First-principles data

GGA-PBEsol predicts that high-pressure clinoenstatite (magnesium metasilicate) has a unit cell volume (Z = 8) of 404.9 Å³ and a volume per atom of 10.12 Å³. SevenNet-l3i5 (machine-learned potential) gives BiGaO3 [P63/mmc] a unit cell volume of 138.7 Å³ and a number of atoms in the cell of 10. r²SCAN+rVV10 gives La₄Te₃S₄ [C2/m, #12] a unit cell volume (22 atoms) of 705.8 Å³. PET-OMAD-S (machine-learned potential) gives HfTiO4 [I41/amd] a unit cell volume of 287.4 Å³ and a number of atoms in the cell of 24. MACE-MPA-0 (machine-learned potential) gives Ag₂SrAs₂ [I4/mmm, #139] a unit cell volume (10 atoms) of 227.4 Å³ and a volume per atom of 22.74 Å³. GGA-PBEsol gives LuTaO4 [Cmmm] a unit cell volume of 153.0 Å³, a number of atoms in the cell of 12 and a volume per atom of 12.75 Å³. GFN1-xTB (tight binding) predicts that MoWS₃Se [P3m1, #156] (remark: doubtful: it relaxed to a cell whose proportions differ from the given one's by over 8%) has a unit cell volume of 106.3 Å³, a number of formula units Z of 1 and a volume per atom of 17.72 Å³. GGA-PBEsol predicts that Co₃Ba₂Sb₂O₂ [I4/mmm, #139] has a unit cell volume of 338.3 Å³, a number of atoms in the cell of 18 and a volume per atom of 18.80 Å³. r²SCAN+D3(BJ)-ATM gives C5H11NO5 [Cc] a unit cell volume of 712.6 Å³ and a number of formula units Z of 4. GGA-PBEsol gives CsCl-type caesium bromide a unit cell volume of 72.95 Å³ and a number of formula units Z of 1. SevenNet-l3i5 (machine-learned potential) gives Co2Si-type dinickel germanide a unit cell volume of 142.2 Å³ and a number of formula units Z of 4. SevenNet-l3i5 (machine-learned potential) predicts that AlB2-type NbB2 [P6/mmm] has a unit cell volume (3 atoms) of 28.15 Å³ and a volume per atom of 9.384 Å³. MACE-MPA-0 (a learned potential that was trained on PBE), at its own relaxed structure and not DFT's predicts that 1T-zirconium disulphide [P3̄m1, #164] has a unit cell volume of 73.62 Å³ and a number of formula units Z of 1. MACE-MPA-0 (machine-learned potential) predicts that Ti₅WN₃ [P3m1, #156] has a unit cell volume of 111.6 Å³, a number of atoms in the cell of 9 and a volume per atom of 12.40 Å³. r²SCAN+rVV10 gives Ag₂CuCoCa₄N₂ [I4/mmm, #139] a unit cell volume (20 atoms) of 364.7 Å³ and a volume per atom of 18.23 Å³. PW91 predicts that Sb₂NAs [P4̄m2, #115] has a unit cell volume of 100.3 Å³ and a number of atoms in the cell of 4. PET-OMat-S (machine-learned potential) gives ZnAuCu₃ [C2/c, #15] a unit cell volume of 271.4 Å³ and a number of formula units Z of 4. r²SCAN+U predicts that RuCo₂BaO₅ [R3̄m, #166] has a unit cell volume (hexagonal axes) of 1404 Å³, a number of formula units Z of 12 and a volume per atom of 13.00 Å³. r²SCAN+rVV10 predicts that GeSbTe₂Cl [R3m, #160] has a unit cell volume (hexagonal axes) of 439.1 Å³ and a number of atoms in the cell of 15. r²SCAN gives yttrium orthoniobate (YNbO₄) [P2/c, #13] a unit cell volume (12 atoms) of 146.6 Å³ and a volume per atom of 12.22 Å³. r²SCAN predicts that Ca₁₀P₆O₂₄Se [P3̄, #147] has a unit cell volume of 533.4 Å³, a number of atoms in the cell of 41 and a volume per atom of 13.01 Å³. PBE+D3(BJ) predicts that In4S3Te3 [Cm] has a unit cell volume of 537.0 Å³ and a number of formula units Z of 2. GGA-PBEsol predicts that La2CoSn [Pnma] has a unit cell volume of 428.0 Å³ and a number of formula units Z of 4. PET-OMat-S (machine-learned potential) gives SnCoRhTi [R3m, #160] a unit cell volume (hexagonal axes, Z = 3) of 182.9 Å³. GGA-PBE predicts that PbSc2NbO6 [R32] has a unit cell volume (hexagonal axes) of 399.4 Å³ and a number of atoms in the cell of 30. r²SCAN+rVV10 gives In₂Mg₂S₅ [R3m, #160] a unit cell volume (hexagonal axes, 27 atoms) of 623.4 Å³. revPBE gives Pb₂Nb₂O₁₅Se₄ [C2/c, #15] a unit cell volume of 1609 Å³ and a number of atoms in the cell of 92. LDA predicts that AlGaCu₂Te₄ [I4̄, #82] has a unit cell volume of 416.0 Å³ and a number of formula units Z of 2. GGA-PBE predicts that Mn₂LaSi₂ [I4/mmm, #139] has a unit cell volume of 170.9 Å³ and a number of atoms in the cell of 10. r²SCANh predicts that gamma-Ni₃₁Si₁₂ has a unit cell volume of 452.8 Å³, a number of atoms in the cell of 43 and a volume per atom of 10.53 Å³. r²SCAN gives ZnCd₂S₃ [Pmn2₁, #31] a unit cell volume (Z = 2) of 279.3 Å³. BEEF-vdW predicts that Gd₅Si₃ [P6₃/mcm, #193] has a unit cell volume (Z = 2) of 412.6 Å³ and a volume per atom of 25.79 Å³.